Calculated properties

When a substitutional titanium impurity at the hafnium site (TiHf) in glassy Al2HfO5 is calculated with hybrid DFT (HSE06) (remark: this method failed its lab check; a learned potential made the glass), the σ of ε(0/-1) − E_VBM over sites is 0.35 eV and the σ of ε(-1/-2) − E_VBM over sites is 0.26 eV.